Calculated properties

formula & space group & method & total magnetic moment per formula unit [μB] \\
\hline
tetragonal LiBaInAs2 & I-4m2, no. 119 & hybrid DFT (HSE06) & 0.00 \\